Simulation summary

orthorhombic ordered MoFeGe0.25Si0.75 (Pmn21) | DFT-PBEsol | volume of the conventional unit cell: 301.0 Å³ | number of atoms in the cell: 24
2H-WSe2 (P63/mmc) | GFN1-xTB (tight binding) | volume of the conventional unit cell: 113.1 Å³ | number of atoms in the cell: 6
hexagonal Yb2Ni12P7 (P-6) | DFT-PBEsol | volume of the conventional unit cell (Z = 1): 249.5 Å³
rhombohedral CaAl2B2O7 (R-3c) | DFT-r2SCAN | volume of the conventional unit cell (hexagonal axes): 942.4 Å³ | number of formula units Z: 6 | volume per atom: 13.09 Å³
CoScN2 (R-3m) | DFT-r2SCAN | volume of the conventional unit cell (hexagonal axes): 110.5 Å³ | number of atoms in the cell: 12
tetragonal BaI2 (P4/nmm) | r²SCAN+rVV10 | volume of the conventional unit cell (6 atoms): 259.3 Å³
tetragonal TaRuN (P4/nmm) | DFT-HSE06 | volume of the conventional unit cell: 70.79 Å³ | number of atoms in the cell: 6 | volume per atom: 11.80 Å³
monoclinic SnC3O8 (C2) | DFT-PBEsol | volume of the conventional unit cell (Z = 2): 225.0 Å³
monoclinic Ba2NiGe2P5 (P21/c) | DFT-r2SCAN | volume of the conventional unit cell: 952.0 Å³ | number of atoms in the cell: 40 | volume per atom: 23.80 Å³
ZnSnN2 (R3m) | MACE-MPA-0 (machine-learned potential) | volume of the conventional unit cell (hexagonal axes): 169.2 Å³ | number of atoms in the cell: 12
tetragonal RuCo3CuAl3 (P4mm) | DFT-r2SCAN | volume of the conventional unit cell: 98.55 Å³ | number of formula units Z: 1
CaSc2Pd3 (P4/mmm) | TM | volume of the conventional unit cell (Z = 1): 114.0 Å³
rhombohedral GeSb2Se2Te2 (R-3m) | DFT-r2SCAN | volume of the conventional unit cell (hexagonal axes): 573.8 Å³ | number of formula units Z: 3
rhombohedral Mg5PbBi2 (R3m) | DFT-r2SCAN | volume of the conventional unit cell (hexagonal axes, 24 atoms): 678.0 Å³
In6P3Sb2As (C2/m) | HISS+SOC | volume of the conventional unit cell: 553.6 Å³ | number of atoms in the cell: 24
monoclinic Ho3Hg (P21/m) | DFT-r2SCAN | volume of the conventional unit cell (8 atoms): 224.5 Å³
L12 FeNi3 (Pm-3m) | r²SCAN+rVV10 | volume of the conventional unit cell (4 atoms): 42.96 Å³ | volume per atom: 10.74 Å³
orthorhombic Sn2Ge2SSe2Te (Pmm2) | DFT-r2SCAN | volume of the conventional unit cell: 211.5 Å³ | number of formula units Z: 1 | volume per atom: 26.44 Å³
hexagonal CaAu5 (P6/mmm) | DFT-r2SCAN | volume of the conventional unit cell (6 atoms): 123.8 Å³ | volume per atom: 20.63 Å³
rhombohedral HfSSe (R3m) | PBE+D3(BJ) | volume of the conventional unit cell (hexagonal axes, Z = 3): 205.3 Å³
trigonal Ga3N2As (P3m1) | PET-MAD-S 1.6 (machine-learned potential) | volume of the conventional unit cell: 175.0 Å³ | number of atoms in the cell: 12 | volume per atom: 14.58 Å³
SnBr2 (Pmn21) | r²SCAN+rVV10 | volume of the conventional unit cell (Z = 6): 608.4 Å³ | volume per atom: 33.80 Å³
monoclinic K3YLu2Te6 (C2/m) | DFT-PBEsol | volume of the conventional unit cell (Z = 2): 804.6 Å³
Y5Ni2Sb (I4/mcm) | DFT-PBEsol | volume of the conventional unit cell (32 atoms): 753.0 Å³ | volume per atom: 23.53 Å³